Calculated properties

Q: What does r2SCAN+rVV10 give for CsRbSr2Bi2 (space group P4mm, #99)?
A: The size of the Rb NMR quadrupolar coupling CQ is 2.76 MHz, the highest-frequency Rb NQR line is 1.38 MHz, the Vzz(Sr) is 2.84 ×10²¹ V/m², the EFG asymmetry parameter η at the Sr site is 0.06, the size of the Sr NMR quadrupolar coupling CQ is 20.9 MHz and the highest-frequency Sr NQR line is 3.49 MHz.

Task: estimate the r2SCAN+rVV10 result for AgTe2 (space group C2/m, #12).
Answer: average volume per atom 27.2 Å³ per atom